Computed values

Calculations on SnWSSe3 (Pm) with optB88-vdW yield a N(E) within ~0.2 eV of E_F of 0.253 states/eV per atom.

With r2SCAN+rVV10 with HSE06 band edges, we obtain for a N_S center in HfS3 (P2_1/m) (site 2e at 0.62 0.25 0.83) a luminescence band width at room temperature for capture of a hole by the defect with charge -1 of 0.41 eV.

Calculations on HgCu4 (I4/m) with HSE yield a wavenumber of the lowest-lying optical phonon at the Brillouin zone centre (negative if imaginary) of 99.09 cm⁻¹.

With r2SCAN+rVV10, we obtain for Sr2CuO3 (Immm) (+2% uniaxial strain along [001]) a N(E) within ~0.2 eV of E_F of 0.119 states/eV per atom, a strain energy per atom of 3.239 meV atom⁻¹ and a stress along the uniaxial loading direction (positive for tension) of 3.500 GPa.